Computed values

[r2SCAN+rVV10] CuZn3InS5 (space group C2221): volume of the conventional unit cell (40 atoms) = 798.8 Å³
[r2SCAN] Ti2Os (space group P-3m1): conventional cell volume = 91.71 Å³, number of formula units Z = 2
[PBEsol] NbAs (space group I41md): conventional cell volume = 137.3 Å³, number of atoms in the cell = 8, volume per atom = 17.16 Å³
[PBE] titanium aluminide (space group P-6m2): unit-cell volume = 33.36 Å³, number of atoms in the cell = 2
[SevenNet-0 (machine-learned potential)] CuSiAsS (space group R3m): volume of the conventional unit cell (hexagonal axes) = 234.3 Å³, number of formula units Z = 3
[r2SCAN] LiZn6Mo16TcO56 (space group P1): unit-cell volume (80 atoms) = 1395 Å³
[r2SCAN] NaLi3Sr2O4 (space group Cm): unit cell volume = 258.2 Å³, number of formula units Z = 2
[r2SCAN+rVV10] La5CoAu2 intermetallic (space group Pbam): unit-cell volume = 455.7 Å³, number of atoms in the cell = 16